DFT results

crystal & space group & method & free-carrier plasma frequency [eV] & v$_F$,rms [×10⁵ m/s] & ρλ [×10⁻¹⁶ Ω m²] & ω$_p$,min [eV] & maximum plasma frequency [eV] & ρλ product along the best axis [×10⁻¹⁶ Ω m²] \\
\hline
Ba$_2$Rh$_3$Sn & No. 166 & DFT (r2SCAN) & 3.62 & 4.62 & 19.3 & 3.47 & 3.92 & 17.4 \\